Simulation summary

hexagonal KPb2(CO3)2F (P63/mmc)
functional: r2SCAN+rVV10
mean Bader basin volume (K): 17.5 Å³
mean Bader basin volume (Pb): 20.2 Å³
mean Bader basin volume (C): 3.3 Å³
mean Bader basin volume (O): 14.1 Å³
mean Bader basin volume (F): 16.3 Å³

hexagonal Ti2Nb3N5 (P-6m2)
functional: PET-OMat-S (machine-learned potential)
bulk modulus: 288 GPa

monoclinic Bi14O16(SO2)(SO4)4 (C2)
functional: r2SCAN shifted to the HSE06 gap + spin-orbit coupling
theoretical onset above band gap: 0.10 eV
onset of direct absorption at 10 per μm: 4.26 eV
direct absorption at 589 nm: 8.3 per μm
efficiency of an ideal solar cell 0.5 μm thick by direct absorption: 25.3 %

monoclinic Tl3CeBr6 (P21/c)
functional: r2SCAN+U
net magnetic moment: 0.10 μB/atom

monoclinic Ag2CuAl4 (Cm)
functional: hybrid DFT (HSE06)
theoretical band gap: 0.00 eV

triclinic WRh5Ir4 (P1)
functional: DFT (r2SCAN)
plasma frequency: 4.95 eV
rms Fermi velocity: 3.75 ×10⁵ m/s
resistivity times mean free path: 8.40 ×10⁻¹⁶ Ω m²
lowest plasma frequency: 4.39 eV
highest plasma frequency: 5.65 eV
resistivity times mean free path along best axis: 6.89 ×10⁻¹⁶ Ω m²

tetragonal Hf3Ge2 (P4/mbm), biaxial ε∥ = -1.2%, (001) plane
functional: PET-OMAD-S (machine-learned potential)
energy relative to the unstrained cell: 3.823 meV/atom
mean in-plane stress, positive in tension: -2.819 GPa

monoclinic C18H16Br2N4 (P21/c)
functional: r2SCAN+rVV10 shifted to the HSE06 gap
theoretical onset above band gap: 0.36 eV
onset of direct absorption at 10 per μm: 2.94 eV
direct absorption at 589 nm: 0.00 per μm

monoclinic bismuth oxide (P21/c)
functional: DFT (r2SCAN)
electron density of states mass: 1.9 m_e
effective density of conduction states at 300 K: 6.7e+19 per cm³
distance to the next conduction band: 0.00 eV
hole mass: 2.3 m_e
hole density of states mass: 3.1 m_e
effective density of valence states at 300 K: 1.4e+20 per cm³

M'-yttrium tantalate, F-for-O substitution, 4g site at (0.25, 0.08, 0.6)
functional: hybrid DFT (HSE06)
remark: further charges may be stable
transition level above valence band (+1/0): 4.83 eV
transition level below conduction band (+1/0): 0.84 eV

tetragonal Mg3Ag4Al (I4/mmm)
functional: DFT (r2SCAN)
unscreened plasma energy of free electrons: 7.08 eV
least unscreened plasma energy over polarisations: 6.18 eV
lowest plasmon: 8.81 eV
plasmonic quality −ε1/ε2 at 633 nm: 0.08
sunlight absorbed by an opaque piece: 25 %
daylight through a 10 nm film: 15 %

SrZnCo(PO4)2 (P-1)
functional: r2SCAN+U
mean Bader basin volume (Sr): 17.1 Å³
mean Bader basin volume (Zn): 9.7 Å³
mean Bader basin volume (Co): 9.3 Å³
mean Bader basin volume (P): 2.8 Å³
mean Bader basin volume (O): 14.1 Å³